formula & space group & functional & result \\
\hline
HfTi$_4$Nb & No. 11 & r²SCAN & E above hull 82 meV/atom; crystal binding energy relative to isolated atoms 5.18 eV atom⁻¹; N(E$_F$) 1.23 per eV per atom; bare electronic specific heat coefficient γ 17.40 mJ/(mol K²); calculated density 6.92 g/cc; formation energy E$_f$ calculated with spin–orbit coupling (SOC) 0.070 eV atom⁻¹ \\
CrV$_2$Te$_3$Se & No. 8 & r²SCAN & E above hull 38 meV/atom; crystal binding energy relative to isolated atoms 3.81 eV atom⁻¹; N(E$_F$) 0.24 per eV per atom; bare electronic specific heat coefficient γ 3.99 mJ/(mol K²); calculated density 6.22 g/cc; formation energy E$_f$ calculated with spin–orbit coupling (SOC) -0.636 eV atom⁻¹ \\
Ce8C4O3 & C2/m & r²SCAN & E above hull 20 meV/atom; crystal binding energy relative to isolated atoms 6.15 eV atom⁻¹; N(E$_F$) 0.96 per eV per atom; bare electronic specific heat coefficient γ 33.9 mJ/(mol K²); calculated density 7.49 g/cc \\
Pd5SbAs & P4/mmm & r²SCAN & E above hull 13 meV/atom; crystal binding energy relative to isolated atoms 4.10 eV atom⁻¹; N(E$_F$) 0.67 per eV per atom; bare electronic specific heat coefficient γ 10.99 mJ/(mol K²); calculated density 10.53 g/cc; formation energy E$_f$ calculated with spin–orbit coupling (SOC) -0.396 eV atom⁻¹ \\
Ta3WSe2S6 & Imm2 & r2SCAN+rVV10 & E above hull 19 meV/atom; crystal binding energy relative to isolated atoms 5.83 eV atom⁻¹; N(E$_F$) 0.25 per eV per atom; bare electronic specific heat coefficient γ 7.1 mJ/(mol K²); calculated density 7.54 g/cc; formation energy E$_f$ calculated with spin–orbit coupling (SOC) -1.046 eV atom⁻¹ \\
NiRh$_4$Pt$_3$ & No. 139 & r²SCAN & E above hull 33 meV/atom; crystal binding energy relative to isolated atoms 5.46 eV atom⁻¹; N(E$_F$) 1.24 per eV per atom; bare electronic specific heat coefficient γ 23.28 mJ/(mol K²); calculated density 15.6 g/cc; formation energy E$_f$ calculated with spin–orbit coupling (SOC) -0.030 eV atom⁻¹ \\
Pt$_6$AuZn$_5$ & No. 71 & r²SCAN & E above hull 11 meV/atom; crystal binding energy relative to isolated atoms 4.26 eV atom⁻¹; N(E$_F$) 0.24 per eV per atom; bare electronic specific heat coefficient γ 6.8 mJ/(mol K²); calculated density 16.12 g/cc; formation energy E$_f$ calculated with spin–orbit coupling (SOC) -0.495 eV atom⁻¹ \\
WCoSi & No. 62 & r²SCAN & E above hull 85 meV/atom; crystal binding energy relative to isolated atoms 6.09 eV atom⁻¹; N(E$_F$) 0.47 per eV per atom; bare electronic specific heat coefficient γ 3.33 mJ/(mol K²); calculated density 12.13 g/cc; formation energy E$_f$ calculated with spin–orbit coupling (SOC) -0.289 eV atom⁻¹ \\